Calculated properties

Task: estimate the SevenNet-l3i5 (machine-learned potential) result for Ta5Cr in Cmmm.
Answer: unit cell volume 209.7 Å³ and number of atoms in the cell 12